DFT results

Task: estimate the r2SCAN result for Ag$_{6}$GeMnS$_{8}$ [F$\bar{4}$3m].
Answer: mean Bader basin volume (Ag) 21.4 Å³, mean Bader basin volume (Mn) 11.2 Å³, mean Bader basin volume (Ge) 13.0 Å³ and mean Bader basin volume (S) 25.0 Å³

Q: What does r2SCAN+rVV10 give for the (100) surface of AuIn4S3 [Pmmn] (ending in AuIn4S3 over AuIn4S3)?
A: The surface energy is 0.49 J/m2.